First-principles data

## Zr₃Ni₄Ge₄ (Immm, orthorhombic), electrons in the conduction band
r2SCAN + SOC results
remark: The undoped crystal's own electrons and holes change the coefficient by 10 μV/K or more up to 10²¹ per cm³ at 300 K, up to 10²¹ at 600 K and up to 10²¹ at 900 K, and the second set's often at heavier doping and lower temperature too. Those values, of which some even have their sign reversed, hang on the overlap, and on giving electrons and holes the same relaxation time. HSE06 gives these bands no gap
thermopower at 600 K for a doping level of 1e+18 cm⁻³: 16 μV/K
thermopower at 600 K for a doping level of 1e+19 cm⁻³: 16 μV/K
thermopower at 600 K for a doping level of 1e+20 cm⁻³: 15 μV/K
thermopower at 600 K for a doping level of 1e+21 cm⁻³: 1 μV/K

## CdAl₄Sb₄S (R3m, rhombohedral), electrons in the conduction band
HSE06 + SOC results
thermopower at 600 K for a doping level of 1e+18 cm⁻³: -377 μV/K
thermopower at 600 K for a doping level of 1e+19 cm⁻³: -192 μV/K
thermopower at 600 K for a doping level of 1e+20 cm⁻³: -70 μV/K

## Al₅P₃S₃ (Pmm2, orthorhombic), electrons in the conduction band
r2SCAN + SOC results
thermopower at 600 K for a doping level of 1e+18 cm⁻³: -558 μV/K
thermopower at 600 K for a doping level of 1e+19 cm⁻³: -362 μV/K
thermopower at 600 K for a doping level of 1e+20 cm⁻³: -184 μV/K
thermopower at 600 K for a doping level of 1e+21 cm⁻³: -58 μV/K

## La₂Si₄CN₆ (Pnma, orthorhombic), electrons in the conduction band
HSE06 + SOC results
thermopower at 600 K for a doping level of 1e+18 cm⁻³: -633 μV/K
thermopower at 600 K for a doping level of 1e+19 cm⁻³: -436 μV/K
thermopower at 600 K for a doping level of 1e+20 cm⁻³: -243 μV/K
thermopower at 600 K for a doping level of 1e+21 cm⁻³: -75 μV/K

## ZnSnO₂ (C2/m, monoclinic), electrons in the conduction band
HSE06 + SOC results
thermopower at 600 K for a doping level of 1e+18 cm⁻³: -560 μV/K
thermopower at 600 K for a doping level of 1e+19 cm⁻³: -362 μV/K
thermopower at 600 K for a doping level of 1e+20 cm⁻³: -175 μV/K
thermopower at 600 K for a doping level of 1e+21 cm⁻³: -49 μV/K

## Mg(BF₄)₂ (magnesium tetrafluoroborate) (C2/m, monoclinic), hole transport
r2SCAN + SOC results
remark: The holes are so heavy that they may hop rather than move in bands, which the calculation assumes
thermopower at 600 K for a doping level of 1e+18 cm⁻³: 865 μV/K
thermopower at 600 K for a doping level of 1e+19 cm⁻³: 667 μV/K
thermopower at 600 K for a doping level of 1e+20 cm⁻³: 469 μV/K
thermopower at 600 K for a doping level of 1e+21 cm⁻³: 272 μV/K